We ran HSE on LiYW2O8 in I-4 and found that its calculated lowest direct bandgap is 5.42 eV.

When MnRuO₄ in I4₁md is calculated with r2SCAN+U, the calculated lowest direct bandgap is 0.47 eV.

We ran HSE on Zn3(BO3)As in R3c and found that its calculated lowest direct bandgap is 2.58 eV.

When Ag₃PSe₄ in Pmn2₁ is calculated with HSE, the calculated lowest direct bandgap is 1.54 eV.